First-principles data

Within r2SCAN meta-GGA, a (100)-oriented surface of MnFeSn4 (I422) (9.7 Å film) (remark: doubtful: it includes the strain energy of another functional's geometry) is found to have an E_surf of 0.87 J m-2.
A (010)-oriented surface of rokühnite (FeCl2·2H2O) (terminated by 2 H over O and FeCl2) was studied in r2SCAN+U+rVV10, where its E_surf equals 0.37 J m-2.
Within r2SCAN meta-GGA, a (101)-oriented surface of Pt2OS (P-4m2) is found to have an E_surf of 1.17 J m-2.
A (110)-oriented surface of Ta4Ru5Zn (P4/mmm) (4.5 Å film) was studied in DFT (PBEsol), where its E_surf equals 2.35 J m-2.